DFT results

compound	symmetry	functional	result
TaNi$_5$PdAl	P4/mmm, no. 123	r2SCAN	unit cell volume 96.74 Å³; number of formula units Z 1
ordered Zr₀.₅Ti₀.₅PCl	Pm	MACE-MPA-0+D3(BJ) (machine-learned potential)	unit cell volume 138.7 Å³; number of atoms in the cell 6
BaSrO$_2$	R-3m, no. 166	rigid-ion Morse (force field)	volume of the conventional unit cell (hexagonal axes) 225.6 Å³; number of formula units Z 3; volume per atom 18.80 Å³
NiZr	Pm-3m, no. 221	PET-MAD-S 1.6 (machine-learned potential)	volume of the conventional unit cell (2 atoms) 32.61 Å³
Sc$_3$Mo$_8$N$_{16}$	P2/m, no. 10	r2SCAN	conventional cell volume 568.1 Å³; number of atoms in the cell 54
YSc2In2N5	I4/mmm	PBEsol	unit cell volume 248.7 Å³; number of atoms in the cell 20
2H-WSSe	P6$_3$mc, no. 186	PBE+D3(BJ)	volume of the unit cell (6 atoms) 111.4 Å³; volume per atom 18.56 Å³
rock-salt chromium nitride	Fm-3m, no. 225	r2SCAN	unit-cell volume (Z = 4) 71.04 Å³
Li2CuP	P63/mmc	r²SCAN+rVV10	conventional cell volume 105.8 Å³; number of atoms in the cell 8
CsRbMgFeF$_6$	I-4m2, no. 119	r2SCAN	unit cell volume 291.2 Å³; number of atoms in the cell 20; volume per atom 14.56 Å³
15R-SiC	R3m	MEAM (force field)	volume of the unit cell (hexagonal axes, Z = 15) 310.6 Å³
KAuC$_2$	P4$_2$/mmc, no. 131	r2SCAN	unit-cell volume (Z = 2) 197.4 Å³; volume per atom 24.68 Å³
huntite-type NdSc$_3$(BO$_3$)$_4$	-	PBE	cell volume V (hexagonal axes, Z = 3) 675.6 Å³
Hf$_7$Ge$_3$O$_{20}$	P1, no. 1	r2SCAN	volume of the conventional unit cell 333.9 Å³; number of formula units Z 1; volume per atom 11.13 Å³
PdSnSe$_2$	Pmn2$_1$, no. 31	r²SCAN+rVV10	volume of the conventional unit cell 173.7 Å³; number of atoms in the cell 8; volume per atom 21.71 Å³
LaRhIn$_2$	Cmcm, no. 63	r2SCAN	unit-cell volume (16 atoms) 371.7 Å³; volume per atom 23.23 Å³
Ag₆AuTe₄	Cm	r²SCAN+rVV10	unit-cell volume 517.9 Å³; number of atoms in the cell 22
Ni$_2$AlAs	Pmc2$_1$, no. 26	SevenNet-0 (machine-learned potential)	conventional cell volume 107.7 Å³; number of formula units Z 2
sulfur	P3$_2$21, no. 154	PBE+D3(BJ)	conventional cell volume (3 atoms) 69.98 Å³; volume per atom 23.33 Å³
Lu$_3$O$_4$At	P4/mmm, no. 123	PBEsol	volume of the conventional unit cell (8 atoms) 135.9 Å³
TiTaTe$_4$	P-3m1, no. 164	LDA	volume of the conventional unit cell (6 atoms) 149.8 Å³
CaLaIrGa	Amm2, no. 38	MS1	unit-cell volume (Z = 2) 199.1 Å³
Y$_2$AsPO$_6$	R3m, no. 160	MACE-MPA-0+D3(BJ) (machine-learned potential)	unit cell volume (hexagonal axes) 518.6 Å³; number of atoms in the cell 30; volume per atom 17.29 Å³
Li$_7$Ag$_5$Se$_6$	P1, no. 1	r2SCAN	unit cell volume 349.7 Å³; number of atoms in the cell 18
ZnSiPBi	R3m, no. 160	PBE	cell volume (hexagonal axes, Z = 3) 301.9 Å³
Ca6SO2F6	P-31m	SevenNet-l3i5+D3(BJ) (machine-learned potential)	unit cell volume 220.8 Å³; number of atoms in the cell 15
Zn$_4$SSe$_3$	Pm, no. 6	r2SCAN	unit cell volume 175.4 Å³; number of formula units Z 1
cubic BaZrO3	Pm-3m	r2SCAN	unit cell volume 74.40 Å³; number of formula units Z 1
Nb$_4$Co$_3$IrPb$_4$	P-43m, no. 215	r2SCAN	conventional cell volume (12 atoms) 226.4 Å³
Ti$_4$CuAg$_{11}$	Pm-3m, no. 221	EAM (force field)	unit cell volume 278.5 Å³; number of formula units Z 1; volume per atom 17.41 Å³
Rb$_3$NaV$_2$O$_7$	C222$_1$, no. 20	PBE+U	cell volume V (Z = 4) 1024 Å³
C$_2$H$_2$Cu$_3$I$_2$N$_3$	P2/c, no. 13	r²SCAN+rVV10	conventional cell volume 785.8 Å³; number of formula units Z 4; volume per atom 16.37 Å³